Compound; Space group; Functional; Result
Fr2Se2S; Cmc21, orthorhombic; r²SCAN+D3(BJ)-ATM+SOC; "cell volume 783.8 Å³; number of atoms in the cell 20"
scandium aluminum nitride Sc5Al2N7; C2/m, monoclinic; GGA-PBEsol; "unit-cell volume 291.3 Å³; number of formula units Z 2"